Simulation summary

With r²SCAN+U, we obtain for Cl<sub>7</sub>Fe<sub>2</sub>Fr in C2/c, no. 15 a total spin moment of 0.00 μB per formula unit. Calculations on CeK<sub>4</sub>Pu<sub>3</sub>S<sub>8</sub> in R-3m, no. 166 with r²SCAN+rVV10 yield a total spin moment of 16.0 μB per formula unit. Calculations on potassium hexafluorovanadate(V) (KVF<sub>6</sub>) in Fm-3m, no. 225 with r²SCAN+U yield a total spin moment of 0.00 μB per formula unit. Calculations on BiGeTe<sub>3</sub> in R-3, no. 148 with DFT-HSE06 yield a total spin moment of 0.00 μB per formula unit. Calculations on BaFeO3 in Pm-3m with DFT-PBE yield a total spin moment of 3.56 μB per formula unit. With DFT-r2SCAN, we obtain for Co<sub>2</sub>Ta<sub>2</sub>Ti<sub>3</sub> in C2/m, no. 12 a total spin moment of 0.55 μB per formula unit. Calculations on La2AsTe in R-3m with DFT-r2SCAN yield a total spin moment of 0.00 μB per formula unit. Calculations on NaMgBO3 in C2/c with DFT-r2SCAN yield a total spin moment of 0.00 μB per formula unit. With DFT-r2SCAN, we obtain for YP2O6F in Cmcm a total spin moment of 0.00 μB per formula unit. Calculations on Ac2OTe4 in Amm2 with vdW-DF3-opt2 yield a total spin moment of 0.00 μB per formula unit. With DFT-HSE06, we obtain for aurous sulfide (Au<sub>2</sub>S) in Pn-3m, no. 224 a total spin moment of 0.00 μB per formula unit. With DFT-r2SCAN, we obtain for Mn5Ga2Si in C2/m a total spin moment of 6.94 μB per formula unit.